Simulation summary

We ran HSE06 on a-S48As39Ge7Si6 (remark: a learned potential made the glass) and found that its calculated gap without tail states is 2.496 eV.
We ran HSE06 on amorphous Ge18Se45.9Te36.1 (remark: a learned potential made the glass) and found that its calculated gap without tail states is 1.749 eV.
When a-Te45As44Ge11 is calculated with HSE06 (remark: a learned potential made the glass), the calculated gap without tail states is 1.423 eV.
We ran HSE06 on a-As51S40Sb9 (remark: a learned potential made the glass) and found that its calculated gap without tail states is 2.169 eV.